1. Sr on a c-BN(001) substrate: r²SCAN interface energy 3.11 J/m²
2. TiCu on a SiGe(100) substrate: r²SCAN interface energy -0.24 J/m²
3. Nb2Se on a CdS(0001) substrate: r²SCAN interface energy -0.22 J/m²
4. PdCu on a Ga2AsSb(110) substrate: r²SCAN interface energy -0.19 J/m²
5. V3Si on a Si(110) substrate, with B segregation: r²SCAN interface energy 0.72 J/m²
6. ZrN on InGaP2(001): r²SCAN interface energy 1.18 J/m²
7. LuSi on Si(001), with segregated B: r²SCAN interface energy 1.17 J/m²
8. Y3Si5 on a Ge(110) substrate: r²SCAN interface energy -0.03 J/m²
9. Er on an InP(110) substrate: r²SCAN interface energy -3.34 J/m²
10. IrO2 on InAlAs2(110): r²SCAN interface energy -2.61 J/m²
11. IrSi on GaP(001): r²SCAN interface energy 1.57 J/m²
12. MoRh3 on a 6H-SiC(0001) substrate: r²SCAN interface energy 0.21 J/m²